Simulation summary

rutile FeF2 [P42/mnm] was studied in r2SCAN, where its magnetic moment per formula unit equals 0.00 μB.
Within r2SCAN+rVV10, Li2ZnSnSe4 [Pc, no. 7] is found to have a magnetic moment per formula unit of 0.00 μB.
Within r2SCAN, Ba2AuZn3 [Fmmm, no. 69] is found to have a magnetic moment per formula unit of 0.00 μB.
Within r2SCAN, Y2Co2Si2C [C2/m, no. 12] is found to have a magnetic moment per formula unit of 0.00 μB.
LaMgNF2 [P4/mmm, no. 123] was studied in r2SCAN, where its magnetic moment per formula unit equals 0.00 μB.
EuZnGe [P63/mmc, no. 194] was studied in r2SCAN, where its magnetic moment per formula unit equals 7.0 μB.
FeNiPt [Amm2, no. 38] was studied in r2SCAN, where its magnetic moment per formula unit equals 4.32 μB.
YTc2 [P63/mmc, no. 194] was studied in r2SCAN, where its magnetic moment per formula unit equals 0.00 μB.
Within r2SCAN, CsInV2O7 [P2/c, no. 13] is found to have a magnetic moment per formula unit of 0.00 μB.
NaBBr4 [I-42m, no. 121] was studied in r2SCAN, where its magnetic moment per formula unit equals 0.00 μB.
EuFe4P12 [Im-3] was studied in r2SCAN, where its magnetic moment per formula unit equals 5.21 μB.
Within r2SCAN, Sc2Br3 [C2/m] is found to have a magnetic moment per formula unit of 0.00 μB.
Cu2MoO4 [I41/amd] was studied in r2SCAN, where its magnetic moment per formula unit equals 0.00 μB.
Within PBEsol, LiZnGa [P3m1] is found to have a magnetic moment per formula unit of 0.00 μB.
SmTlSe2 [R-3m, no. 166] was studied in HSE06 (remark: doubtful: the run may have ended in a false, metastable or unconverged electronic or spin state; other calculations of this phase find no net moment), where its magnetic moment per formula unit equals 5.18 μB.
BeMnCl4 [Cmcm, no. 63] was studied in r2SCAN+U, where its magnetic moment per formula unit equals 0.00 μB.